formula; symmetry; theory; result
MoO6Sn2; P321, #150; r2SCAN+U; "number of 2p electrons per oxygen atom in filled states 5.0; occupied O 2p band center relative to the valence band maximum -3.72 eV"
ZrRuAl2; P4/mmm; r2SCAN; "number of 4d electrons per zirconium atom in filled states 3.2; DOS-weighted average of E − E_F over occupied Zr 4d states -1.58 eV; number of 4d electrons per ruthenium atom in filled states 7.7; DOS-weighted average of E − E_F over occupied Ru 4d states -2.41 eV; number of 3p electrons per aluminum atom in filled states 2.1; DOS-weighted average of E − E_F over occupied Al 3p states -3.29 eV"
SrAg2InSe4; I-42m; r2SCAN+rVV10; "number of 4d electrons per silver atom in filled states 9.7; DOS-weighted average of E − E_F over occupied Ag 4d states -4.18 eV; number of 5s electrons per indium atom in filled states 1.0; DOS-weighted average of E − E_F over occupied In 5s states -6.40 eV; number of 5p electrons per indium atom in filled states 1.7; number of 4p electrons per selenium atom in filled states 4.8"
BrCa2N2; C2/c, #15; r2SCAN; "number of 2p electrons per nitrogen atom in filled states 4.0; DOS-weighted average of E − E_F over occupied N 2p states -4.62 eV; number of 4p electrons per bromine atom in filled states 5.7; DOS-weighted average of E − E_F over occupied Br 4p states -5.04 eV"
Ga4Nb2Sc; I4/mmm, #139; r2SCAN; "number of 3d electrons per scandium atom in filled states 1.8; DOS-weighted average of E − E_F over occupied Sc 3d states -1.51 eV; number of 4d electrons per niobium atom in filled states 4.4; DOS-weighted average of E − E_F over occupied Nb 4d states -2.05 eV; number of 4s electrons per gallium atom in filled states 1.0; DOS-weighted average of E − E_F over occupied Ga 4s states -6.89 eV"
Br6MgTlV; C2, #5; r2SCAN+U+rVV10; "number of 6s electrons per thallium atom in filled states 2.0; occupied Tl 6s band center relative to the valence band maximum -3.37 eV; number of 6p electrons per thallium atom in filled states 0.8; number of 3d electrons per vanadium atom in filled states 3.4; occupied V 3d band center relative to the valence band maximum -1.72 eV; number of 4p electrons per bromine atom in filled states 5.5"
Ga2IrNi3; P2/m, #10; r2SCAN; "number of 4p electrons per gallium atom in filled states 2.4; DOS-weighted average of E − E_F over occupied Ga 4p states -4.76 eV"
MoV5; P-3m1, #164; r2SCAN; "number of 3d electrons per vanadium atom in filled states 3.9; DOS-weighted average of E − E_F over occupied V 3d states -1.55 eV; number of 4d electrons per molybdenum atom in filled states 5.5; DOS-weighted average of E − E_F over occupied Mo 4d states -2.26 eV"
Ba4Cu2RhZn; P-6m2, #187; r2SCAN+rVV10; "number of 5p electrons per barium atom in filled states 6.0; DOS-weighted average of E − E_F over occupied Ba 5p states -14.11 eV; number of 4d electrons per rhodium atom in filled states 8.9; DOS-weighted average of E − E_F over occupied Rh 4d states -1.76 eV; number of 3d electrons per copper atom in filled states 9.8; DOS-weighted average of E − E_F over occupied Cu 3d states -2.97 eV"
Ga3RhSi2Y3; P-62m, #189; r2SCAN; "number of 4p electrons per gallium atom in filled states 2.2; DOS-weighted average of E − E_F over occupied Ga 4p states -3.62 eV; number of 3p electrons per silicon atom in filled states 2.9; DOS-weighted average of E − E_F over occupied Si 3p states -3.08 eV"
Ca5In4Mg; P4/mmm, #123; r2SCAN; "number of 5s electrons per indium atom in filled states 1.6; DOS-weighted average of E − E_F over occupied In 5s states -5.28 eV; number of 5p electrons per indium atom in filled states 2.8; DOS-weighted average of E − E_F over occupied In 5p states -1.54 eV"
La2PtAu3Zn4; P-4m2; r2SCAN; "number of 5d electrons per gold atom in filled states 9.7; DOS-weighted average of E − E_F over occupied Au 5d states -5.01 eV; number of 3d electrons per zinc atom in filled states 10; DOS-weighted average of E − E_F over occupied Zn 3d states -7.46 eV"
CuS5Sb2Sc; Cmc2_1, #36; r2SCAN+rVV10; "number of 3d electrons per copper atom in filled states 9.7; occupied Cu 3d band center relative to the valence band maximum -2.08 eV; number of 3d electrons per scandium atom in filled states 1.7; number of 5s electrons per antimony atom in filled states 1.9; occupied Sb 5s band center relative to the valence band maximum -8.74 eV; number of 5p electrons per antimony atom in filled states 2.4"
BaCu4As2; R-3m; r2SCAN; "number of 5p electrons per barium atom in filled states 6.0; DOS-weighted average of E − E_F over occupied Ba 5p states -13.96 eV; number of 3d electrons per copper atom in filled states 9.8; DOS-weighted average of E − E_F over occupied Cu 3d states -3.12 eV; number of 4s electrons per arsenic atom in filled states 1.7; DOS-weighted average of E − E_F over occupied As 4s states -11.45 eV"
AsCsGeTe3; P2_1/m, #11; r2SCAN+rVV10; "number of 5p electrons per tellurium atom in filled states 4.4; occupied Te 5p band center relative to the valence band maximum -2.28 eV"
C12H15N5O3; P-1; r2SCAN+rVV10; "number of 2p electrons per carbon atom in filled states 2.6; occupied C 2p band center relative to the valence band maximum -5.43 eV; number of 1s electrons per hydrogen atom in filled states 0.6; occupied H 1s band center relative to the valence band maximum -5.55 eV; number of 2p electrons per oxygen atom in filled states 4.7; occupied O 2p band center relative to the valence band maximum -3.09 eV"
Rb4PbGe3Br12; Im-3m; r2SCAN+rVV10; "number of 4p electrons per rubidium atom in filled states 6.0; occupied Rb 4p band center relative to the valence band maximum -11.78 eV; number of 6s electrons per lead atom in filled states 1.9; occupied Pb 6s band center relative to the valence band maximum -8.01 eV; number of 6p electrons per lead atom in filled states 1.5; number of 4s electrons per germanium atom in filled states 1.9"
C6H24N4O8; P-1; r2SCAN+rVV10; "number of 2p electrons per carbon atom in filled states 2.5; occupied C 2p band center relative to the valence band maximum -5.76 eV; number of 1s electrons per hydrogen atom in filled states 0.5; occupied H 1s band center relative to the valence band maximum -6.25 eV; number of 2p electrons per oxygen atom in filled states 4.8; occupied O 2p band center relative to the valence band maximum -4.23 eV"
GeY3; P4_2/n, #86; r2SCAN; "number of 4d electrons per yttrium atom in filled states 2.0; DOS-weighted average of E − E_F over occupied Y 4d states -1.37 eV; number of 4s electrons per germanium atom in filled states 1.4; DOS-weighted average of E − E_F over occupied Ge 4s states -8.41 eV; number of 4p electrons per germanium atom in filled states 3.3; DOS-weighted average of E − E_F over occupied Ge 4p states -2.24 eV"
CoRh5Ta4; P-1, #2; r2SCAN; "number of 5d electrons per tantalum atom in filled states 3.8; DOS-weighted average of E − E_F over occupied Ta 5d states -3.10 eV; number of 3d electrons per cobalt atom in filled states 7.8; DOS-weighted average of E − E_F over occupied Co 3d states -2.21 eV; number of 4d electrons per rhodium atom in filled states 8.2; DOS-weighted average of E − E_F over occupied Rh 4d states -3.32 eV"
GaMn2Zr3; P4/mmm, #123; r2SCAN; "number of 4p electrons per gallium atom in filled states 2.3; DOS-weighted average of E − E_F over occupied Ga 4p states -2.70 eV"
Ga2I4InNa; P2/m, #10; r2SCAN+rVV10; "number of 5p electrons per iodine atom in filled states 5.3; occupied I 5p band center relative to the valence band maximum -3.20 eV"
Ti2NiIrCu2Al2; P-4m2; r2SCAN; "number of 3d electrons per copper atom in filled states 9.7; DOS-weighted average of E − E_F over occupied Cu 3d states -3.62 eV; number of 3p electrons per aluminum atom in filled states 2.7; DOS-weighted average of E − E_F over occupied Al 3p states -3.61 eV"
BiNpO6Rb2; Fm-3m, #225; r2SCAN; "number of 6d electrons per neptunium atom in filled states 1.8; occupied Np 6d band center relative to the valence band maximum -3.36 eV; number of 5f electrons per neptunium atom in filled states 3.5; occupied Np 5f band center relative to the valence band maximum -2.32 eV; number of 2p electrons per oxygen atom in filled states 4.7; occupied O 2p band center relative to the valence band maximum -2.23 eV"